Computed values

When OPtSc₂Zr (P4/mmm) is calculated with r²SCAN, the formation energy is -1.8 eV per atom.
When BaIn₄Pt₂Rh (R3̄m) is calculated with r²SCAN, the formation energy is -0.6 eV per atom.
We ran r²SCAN on Au₂ScZn₂ (I4/mmm) and found that its formation energy is -0.5 eV per atom.
We ran r2SCAN+rVV10 on F₂Ru₃S₅ (P2₁) and found that its formation energy is -1.0 eV per atom.
We ran GGA-PBEsol on AlAuCa (P6̄2m) and found that its formation energy is -0.7 eV per atom.
When Ni₂O₇PTa (Cm) is calculated with r²SCAN (remark: not the ground state), the formation energy is -2.1 eV per atom.
When La₅PtTe₂ (Pbam) is calculated with r2SCAN+rVV10, the formation energy is -1.2 eV per atom.
When PdSi₂ (C2/m) is calculated with r²SCAN, the formation energy is -0.1 eV per atom.
When Si₄Ti₂VW (Pmm2) is calculated with r²SCAN, the formation energy is -0.3 eV per atom.
We ran HSE on Al₂CoCu₄ (I4mm) (remark: doubtful: it includes the strain energy of another functional's geometry) and found that its formation energy is 0.0 eV per atom.
When Br₈Mn₂Rb₃ (R3̄m) is calculated with r2SCAN+U+rVV10, the formation energy is -1.5 eV per atom.
When MgSe₂Zn (Cm) is calculated with r2SCAN+rVV10, the formation energy is -1.1 eV per atom.
When Ba₁₄LiN₆Na₁₄ (Fm3̄m) is calculated with r²SCAN, the formation energy is -0.3 eV per atom.
When InNiO₃ (P6₃/mmc) is calculated with r²SCAN, the formation energy is -1.4 eV per atom.
When Au₂CaGa₂Zn (P3̄m1) is calculated with r²SCAN, the formation energy is -0.5 eV per atom.
When C₁₇H₁₅N₃S₂ (P1̄) is calculated with r2SCAN+rVV10, the formation energy is 0.0 eV per atom.
We ran r²SCAN on Heusler AlCu₂Ti and found that its formation energy is -0.3 eV per atom.
We ran r²SCAN on C₆La (P6/mmm) and found that its formation energy is -0.1 eV per atom.
We ran r²SCAN on magnesium thiogallate (MgGa₂S₄) (I4̄2m) and found that its formation energy is -1.1 eV per atom.
We ran r²SCAN on TaCo2B2 (Cmc21) and found that its formation energy is -0.5 eV per atom.
When Na₃Pt₁₀Si₅ (R32) is calculated with r²SCAN, the formation energy is -0.7 eV per atom.
When CLaSi₂W₂ (P4/mmm) is calculated with r²SCAN, the formation energy is -0.4 eV per atom.
We ran r²SCAN on CsMg₂Rb₃Sn₂ (Pm) and found that its formation energy is -0.2 eV per atom.
We ran rVV10 on SnGeBi2S5 (R3m) and found that its formation energy is -0.5 eV per atom.
We ran r2SCAN+rVV10 on a statistically disordered mixed crystal of Hf₀.₂₅₇Zr₀.₇₄₃S₂ (P3̄m1) and found that its formation energy is -1.8 eV per atom.
When Br₃CuLi₂ (Imm2) is calculated with r²SCAN, the formation energy is -1.3 eV per atom.
When GaGeNi₂ (P6₃/mmc) is calculated with HSE (remark: doubtful: it includes the strain energy of another functional's geometry), the formation energy is -0.3 eV per atom.
We ran GGA-PBEsol on CuGa₂V (P4/mmm) and found that its formation energy is -0.2 eV per atom.
When CaTiNiAs2 (I-4m2) is calculated with HSE (remark: doubtful: it includes the strain energy of another functional's geometry), the formation energy is -1.0 eV per atom.
When MgV4S8 (F-43m) is calculated with PET-OMat-S+D3(BJ) (machine-learned potential), the formation energy is -1.1 eV per atom.
We ran r2SCAN-L on Br₂ClK₃ (P3̄m1) and found that its formation energy is -2.0 eV per atom.
When VIr2Si3 (R3m) is calculated with r²SCAN, the formation energy is -0.6 eV per atom.